Calculated properties

La3TiAs5 (P63/mcm), holes | r2SCAN + SOC (remark: The undoped crystal's own electrons and holes change the coefficient by 10 μV/K or more up to 10²¹ per cm³ at 300 K, up to 10²¹ at 600 K and up to 10²¹ at 900 K, and the second set's often at heavier doping and lower temperature too. Those values hang on the overlap, and on giving electrons and holes the same relaxation time. r2SCAN can close a real gap. HSE06 gives these bands no gap) | thermoelectric power (TEP) at 300 K with doping of 1e+18 per cubic centimetre: 14 μV/K | thermoelectric power (TEP) at 300 K with doping of 1e+19 per cubic centimetre: 14 μV/K | thermoelectric power (TEP) at 300 K with doping of 1e+20 per cubic centimetre: 14 μV/K | thermoelectric power (TEP) at 300 K with doping of 1e+21 per cubic centimetre: 9 μV/K
monoclinic Sr3Zn2P4 (C2/m, monoclinic), conduction-band electrons | r2SCAN + SOC (remark: The undoped crystal's own electrons and holes change the coefficient by 10 μV/K or more up to 10²⁰ per cm³ at 300 K, up to 10²⁰ at 600 K and up to 10²⁰ at 900 K, and the second set's often at heavier doping and lower temperature too. Those values hang on the overlap, and on giving electrons and holes the same relaxation time. r2SCAN can close a real gap. HSE06 gives these bands a gap of 0.26 eV) | thermoelectric power (TEP) at 300 K with doping of 1e+18 per cubic centimetre: -6 μV/K | thermoelectric power (TEP) at 300 K with doping of 1e+19 per cubic centimetre: -12 μV/K | thermoelectric power (TEP) at 300 K with doping of 1e+20 per cubic centimetre: -54 μV/K | thermoelectric power (TEP) at 300 K with doping of 1e+21 per cubic centimetre: -15 μV/K
trigonal CaTiTeO6 (P312, trigonal), p-type carriers | HSE06 + SOC (remark: The holes are so heavy that they may hop rather than move in bands, which the calculation assumes) | thermoelectric power (TEP) at 300 K with doping of 1e+18 per cubic centimetre: 787 μV/K | thermoelectric power (TEP) at 300 K with doping of 1e+19 per cubic centimetre: 588 μV/K | thermoelectric power (TEP) at 300 K with doping of 1e+20 per cubic centimetre: 390 μV/K | thermoelectric power (TEP) at 300 K with doping of 1e+21 per cubic centimetre: 192 μV/K
rhombohedral TeSe2 (R-3m, rhombohedral), conduction-band electrons | r2SCAN + SOC (remark: The undoped crystal's own electrons and holes change the coefficient by 10 μV/K or more up to 10¹⁸ per cm³ at 300 K, up to 10¹⁹ at 600 K and up to 10¹⁹ at 900 K, and the second set's often at heavier doping and lower temperature too. Those values hang on the gap, and on giving electrons and holes the same relaxation time. r2SCAN usually makes a gap too narrow. HSE06 gives these bands a gap of 0.25 eV) | thermoelectric power (TEP) at 300 K with doping of 1e+18 per cubic centimetre: -154 μV/K | thermoelectric power (TEP) at 300 K with doping of 1e+19 per cubic centimetre: -74 μV/K | thermoelectric power (TEP) at 300 K with doping of 1e+20 per cubic centimetre: -44 μV/K
hexagonal BaTl2 (P63/mmc, hexagonal), conduction-band electrons | r2SCAN + SOC (remark: The undoped crystal's own electrons and holes change the coefficient by 10 μV/K or more up to 10²⁰ per cm³ at 300 K, up to 10²¹ at 600 K and up to 10²¹ at 900 K, and the second set's often at heavier doping and lower temperature too. Those values hang on the overlap, and on giving electrons and holes the same relaxation time. r2SCAN can close a real gap. HSE06 gives these bands no gap) | thermoelectric power (TEP) at 300 K with doping of 1e+18 per cubic centimetre: -7 μV/K | thermoelectric power (TEP) at 300 K with doping of 1e+19 per cubic centimetre: -9 μV/K | thermoelectric power (TEP) at 300 K with doping of 1e+20 per cubic centimetre: -27 μV/K | thermoelectric power (TEP) at 300 K with doping of 1e+21 per cubic centimetre: -50 μV/K
Ca2MoO5 (C2), holes | HSE06 + SOC | thermoelectric power (TEP) at 300 K with doping of 1e+18 per cubic centimetre: 682 μV/K | thermoelectric power (TEP) at 300 K with doping of 1e+19 per cubic centimetre: 484 μV/K | thermoelectric power (TEP) at 300 K with doping of 1e+20 per cubic centimetre: 289 μV/K | thermoelectric power (TEP) at 300 K with doping of 1e+21 per cubic centimetre: 120 μV/K
rhombohedral SrIn2P2 (R-3m, rhombohedral), p-type carriers | r2SCAN + SOC (remark: The undoped crystal's own electrons and holes change the coefficient by 10 μV/K or more up to 10¹⁸ per cm³ at 900 K, and the second set's often at heavier doping and lower temperature too. Those values hang on the gap, and on giving electrons and holes the same relaxation time. r2SCAN usually makes a gap too narrow. HSE06 gives these bands a gap of 0.95 eV) | thermoelectric power (TEP) at 300 K with doping of 1e+18 per cubic centimetre: 331 μV/K | thermoelectric power (TEP) at 300 K with doping of 1e+19 per cubic centimetre: 152 μV/K | thermoelectric power (TEP) at 300 K with doping of 1e+20 per cubic centimetre: 45 μV/K
Y2Te4O11 (C2/c), holes | HSE06 + SOC | thermoelectric power (TEP) at 300 K with doping of 1e+18 per cubic centimetre: 638 μV/K | thermoelectric power (TEP) at 300 K with doping of 1e+19 per cubic centimetre: 441 μV/K | thermoelectric power (TEP) at 300 K with doping of 1e+20 per cubic centimetre: 253 μV/K | thermoelectric power (TEP) at 300 K with doping of 1e+21 per cubic centimetre: 96 μV/K